Simulation summary

* GdAg<sub>2</sub>Si<sub>2</sub> (#139): DFT-r2SCAN total spin moment 0.00 μB/formula unit
* Na<sub>2</sub>VF<sub>4</sub> (#55): r2SCAN+U total spin moment 0.00 μB/formula unit
* Ni<sub>2</sub>TiSn (#225): DFT-r2SCAN total spin moment 0.00 μB/formula unit
* LiAgF4 (P21/c): r2SCAN+rVV10 total spin moment 0.00 μB/formula unit
* CsKCoH3 (P-1): DFT-r2SCAN (remark: the magnetic order is undecided) total spin moment 1.67 μB/formula unit
* Mg<sub>14</sub>CrAl (#38): DFT-r2SCAN total spin moment 0.00 μB/formula unit
* SiB<sub>2</sub>CS<sub>2</sub> (#160): r2SCAN+rVV10 total spin moment 0.00 μB/formula unit
* ScGeSe3 (R-3): r2SCAN+rVV10 total spin moment 0.00 μB/formula unit
* BaS2O3 (Pnma): DFT-HSE06 total spin moment 0.00 μB/formula unit
* Mg<sub>15</sub>V<sub>11</sub>InPb<sub>2</sub> (#8): DFT-PBE (remark: another spin order may be lower) total spin moment 9.48 μB/formula unit
* LiSc<sub>2</sub>Ir (#225): DFT-r2SCAN total spin moment 0.00 μB/formula unit
* Ni<sub>2</sub>ZnSi (#225): DFT-r2SCAN total spin moment 0.00 μB/formula unit
* YbNiSb (#216): r2SCAN+rVV10 (remark: the magnetic order is undecided) total spin moment 0.00 μB/formula unit
* KLaTi<sub>2</sub>O<sub>6</sub> (#121): DFT-HSE06 total spin moment 0.00 μB/formula unit
* sodium orthophosphate (Na<sub>3</sub>PO<sub>4</sub>) (#31): DFT-PBEsol total spin moment 0.00 μB/formula unit
* ReTeSe (#216): DFT-r2SCAN total spin moment 0.00 μB/formula unit
* MgHg3Te4 (I-42m): r2SCAN+rVV10 total spin moment 0.00 μB/formula unit
* B20 MnSi (P213): DFT-PBE total spin moment 0.98 μB/formula unit
* rutile vanadium(IV) oxide (#136): WC total spin moment 0.99 μB/formula unit
* Cr<sub>2</sub>RhIr<sub>5</sub> (#38): DFT-r2SCAN total spin moment 1.97 μB/formula unit
* C<sub>8</sub>H<sub>18</sub>Cu<sub>3</sub>N<sub>12</sub>O<sub>6</sub>S<sub>2</sub> (#2): r2SCAN+rVV10 total spin moment 3.00 μB/formula unit
* monoclinic divanadium trioxide: r2SCANh total spin moment 0.00 μB/formula unit
* PaRe<sub>2</sub> (#227): DFT-r2SCAN total spin moment 0.00 μB/formula unit
* MnGa<sub>2</sub> (#123): DFT-PBEsol (remark: other calculations of this phase find no net moment) total spin moment 1.25 μB/formula unit
* beta-CrPO4 (Cmcm): r2SCAN+U total spin moment 0.00 μB/formula unit
* Np<sub>2</sub>Pt<sub>2</sub>In (#127): DFT (LDA) (remark: other calculations of this phase find no net moment) total spin moment 6.99 μB/formula unit
* CoCuAl2 (P4/mmm): OFR2 (remark: other calculations of this phase find no net moment) total spin moment 0.62 μB/formula unit
* ZrRh (Pm-3m): DFT-r2SCAN total spin moment 0.00 μB/formula unit
* Sc<sub>3</sub>TlB (#221): DFT-PBEsol total spin moment 0.00 μB/formula unit
* monoclinic diarsenic triselenide (#14): r2SCAN+D4 total spin moment 0.00 μB/formula unit
* CaCoSi<sub>2</sub>O<sub>6</sub> pyroxene: r2SCAN+U total spin moment 0.00 μB/formula unit
* LuAg3Br6 (C2/c): r2SCAN+rVV10 total spin moment 0.00 μB/formula unit